Simulation summary

Tl2TeO3 in P21/c, Cr on Te's site by r2SCAN+rVV10 with HSE06 band edges → charge-state transition level (2+/+) referenced to the VBM 1.28 eV, charge-state transition level (2+/+) under the CBM 1.82 eV, charge-state transition level (+/0) referenced to the VBM 1.85 eV, charge-state transition level (+/0) under the CBM 1.24 eV, charge-state transition level (0/−) referenced to the VBM 2.06 eV, charge-state transition level (0/−) under the CBM 1.03 eV
Cs3Pr2PmS6 in C2/m, magnesium substitutional on praseodymium (Mg_Pr) by r2SCAN+rVV10 with HSE06 band edges (remark: further charges may be stable; 4f levels left out) → charge-state transition level (3+/+) referenced to the VBM 0.55 eV, charge-state transition level (3+/+) under the CBM 2.45 eV, charge-state transition level (+/−) referenced to the VBM 0.84 eV, charge-state transition level (+/−) under the CBM 2.17 eV
CaC2O4 in Pmna, fluorine substitutional on oxygen (F_O), Wyckoff position 4h (0, 0.47, 0.18) by HSE06 → charge-state transition level (+/0) referenced to the VBM 2.81 eV, charge-state transition level (+/0) under the CBM 2.12 eV
Al2Si2O7 in C2/c, aluminum self-interstitial (Al_i) by r2SCAN with HSE06 band edges (remark: further charges may be stable) → charge-state transition level (3+/+) referenced to the VBM 5.19 eV, charge-state transition level (3+/+) under the CBM 2.00 eV
c-In2O3, complex of a germanium substitutional on indium and a magnesium substitutional on indium (Ge_In–Mg_In) by HSE06 → charge-state transition level (+/0) referenced to the VBM 0.54 eV, charge-state transition level (+/0) under the CBM 2.06 eV
BaCuSi2P3 in P21/m, silicon monovacancy (V_Si) by HSE06 (remark: further charges may be stable) → charge-state transition level (2+/0) referenced to the VBM 0.26 eV, charge-state transition level (2+/0) under the CBM 0.87 eV
AgZn2AlS4 in I-42m, nitrogen substitutional on sulfur (N_S) by r2SCAN with HSE06 band edges (remark: further charges may be stable) → charge-state transition level (0/−) referenced to the VBM 0.85 eV, charge-state transition level (0/−) under the CBM 2.24 eV
Zn2Si2AsP3 in C2, Li on Zn's site by HSE06 → charge-state transition level (0/−) referenced to the VBM 0.04 eV, charge-state transition level (0/−) under the CBM 1.86 eV
SiSe2 in P21/c, As on Si's site, site 4e at 0.36 0.2 0.36 by HSE06 → charge-state transition level (+/0) referenced to the VBM 1.25 eV, charge-state transition level (+/0) under the CBM 2.00 eV, charge-state transition level (0/−) referenced to the VBM 1.68 eV, charge-state transition level (0/−) under the CBM 1.57 eV
cubic BAs in F-43m, As on B's site next to Be on B's site by r²SCAN → charge-state transition level (+/0) referenced to the VBM 0.85 eV, charge-state transition level (0/−) referenced to the VBM 1.28 eV
chalcopyrite ZnSiP2, zinc monovacancy (V_Zn) by r2SCAN with HSE06 band edges → charge-state transition level (−/2−) referenced to the VBM 0.77 eV, charge-state transition level (−/2−) under the CBM 1.21 eV
CaV2O6 in C2/m, nickel substitutional on vanadium (Ni_V) by r2SCAN with HSE06 band edges → charge-state transition level (2+/+) referenced to the VBM 0.72 eV, charge-state transition level (2+/+) under the CBM 3.79 eV, charge-state transition level (+/0) referenced to the VBM 1.57 eV, charge-state transition level (+/0) under the CBM 2.94 eV, charge-state transition level (0/−) referenced to the VBM 2.82 eV, charge-state transition level (0/−) under the CBM 1.69 eV